We ran LDA on InGa3Al3N7 [#160] and found that its CBM effective mass is 0.24 m₀.
When a thin (11-20)-oriented layer of LaAg2Zn (about 11 Å thick (on the ordered crystal's own axes)) is calculated with BEEF-vdW, the mean density of states in a window of roughly ±0.2 eV centred on E_F is 0.836 states/eV per atom.
When Ti3Co2In [P4/mmm] is calculated with r²SCAN, the ρ × λ (worst axis) is 61.2 ×10⁻¹⁶ Ω m².
When La4BiAs2Se [#10] is calculated with r2SCAN+rVV10, the rigidity modulus is 39.2 GPa, the elastic modulus is 98.4 GPa, the Poisson's ratio is 0.26, the crystal density is 6.69 g cm⁻³, the bulk modulus is 67.1 GPa and the universal anisotropy index (5G_V/G_R + K_V/K_R − 6) is 1.2.
We ran r²SCAN on BaSrPdZn [#160] (on the lattice of BaSrPdAl) (remark: doubtful) and found that its average electron speed at the Fermi level is 3.311 10⁵ m/s.
When ordered W0.25Mo0.75SeS [#156] is calculated with r2SCAN+rVV10, the closest Mo–S contact distance is 2.42 Å, the closest Mo–Se contact distance is 2.51 Å and the closest W–Se contact distance is 2.52 Å.
When AuCuSe [Cmcm] is calculated with r²SCAN, the enthalpy of formation is -0.1 eV per atom.
We ran r²SCAN on Rb3Ca2PuO6 [#12] and found that its electron effective mass for density of states calculations is 28 m₀, its effective conduction band density of states (300 K) is 3.7e+21 cm^-3, its energy separation to the next conduction band of the same spin is 0.37 eV, its effective hole mass is 15 m₀, its hole density-of-states effective mass is 11 m₀ and its effective density of states in the valence band at 300 K is 8.6e+20 cm^-3.